Calculated properties

We ran r2SCAN meta-GGA on tetragonal CaRb2F4 in I4/mmm and found that its conventional cell volume (14 atoms) is 274.3 Å³.
We ran MACE-MPA-0 (machine-learned potential) on rhombohedral Ti2BiNaO6 in R3 and found that its conventional cell volume (hexagonal axes, 30 atoms) is 363.4 Å³.
We ran DFT (PBEsol) on černýite (SnCdCu2S4) and found that its conventional cell volume (Z = 2) is 332.0 Å³.
When tetragonal Cu2YTlF8 in I422 is calculated with r2SCAN meta-GGA, the conventional cell volume (24 atoms) is 344.4 Å³.
When monoclinic CrAgO3F in C2/m is calculated with r²SCAN+D3(BJ), the conventional cell volume is 334.5 Å³ and the number of formula units Z is 4.
We ran HSE12s on orthorhombic Al2GaNiRh2Ti3 in Amm2 and found that its conventional cell volume (18 atoms) is 258.7 Å³.
We ran rev-vdW-DF2 on tetragonal TaTiGe in I4/mmm and found that its conventional cell volume (Z = 4) is 206.2 Å³ and its volume per atom is 17.18 Å³.
When Zn4STe3 in R3m is calculated with DFT (PBEsol), the conventional cell volume (hexagonal axes) is 616.0 Å³ and the number of formula units Z is 3.
We ran DFT-LDA on rhombohedral In2Sb2S3Te3 in R-3m and found that its conventional cell volume (hexagonal axes) is 761.8 Å³ and its number of formula units Z is 3.
We ran AM05 on hexagonal Al5Si in P-62m and found that its conventional cell volume (6 atoms) is 94.34 Å³ and its volume per atom is 15.72 Å³.
When Bi2NiCrO6 in P21/c is calculated with r²SCAN+U, the conventional cell volume is 232.6 Å³ and the number of atoms in the cell is 20.
We ran BEEF-vdW on hexagonal SnCu3 in P63/mmc and found that its conventional cell volume is 120.1 Å³ and its number of formula units Z is 2.
When orthorhombic AlBAs2 in Pmn21 is calculated with r2SCAN meta-GGA, the conventional cell volume is 143.9 Å³ and the number of atoms in the cell is 8.
When Cr(SeO4)F in C2/c is calculated with r²SCAN+U, the conventional cell volume is 348.6 Å³, the number of atoms in the cell is 28 and the volume per atom is 12.45 Å³.
When orthorhombic ZrYNO2 in I212121 is calculated with MACE-MPA-0 (machine-learned potential), the conventional cell volume (20 atoms) is 274.4 Å³.
We ran r²SCAN+rVV10 on rhombohedral SrLi4Sb2 in R-3m and found that its conventional cell volume (hexagonal axes) is 482.6 Å³ and its number of atoms in the cell is 21.
We ran HSE06 hybrid DFT on rhombohedral CoMn2Fe6 in R-3 (remark: doubtful) and found that its conventional cell volume (hexagonal axes) is 360.8 Å³ and its number of formula units Z is 3.
We ran DFT (PBE) on L12 Ru3Nb in Pm-3m and found that its conventional cell volume (4 atoms) is 58.98 Å³.
We ran r2SCAN meta-GGA on orthorhombic Co3Fe5 in Immm and found that its conventional cell volume is 183.7 Å³ and its number of formula units Z is 2.
We ran r2SCAN meta-GGA on cubic Cu2Pt in Fm-3m and found that its conventional cell volume is 188.8 Å³ and its number of atoms in the cell is 12.
We ran revPBE on tetragonal SiO2 in I41/amd and found that its conventional cell volume (12 atoms) is 106.5 Å³.
When monoclinic Ga4Fe3 in C2/m is calculated with r2SCAN meta-GGA, the conventional cell volume is 575.4 Å³ and the number of formula units Z is 6.
We ran PET-OMat-S+D3(BJ) (machine-learned potential) on trigonal Mg2GeO4 in P-3m1 and found that its conventional cell volume (Z = 2) is 155.0 Å³.
We ran SevenNet-l3i5 (machine-learned potential) on Nb2Co2NiAl in P2/m and found that its conventional cell volume is 80.65 Å³ and its number of atoms in the cell is 6.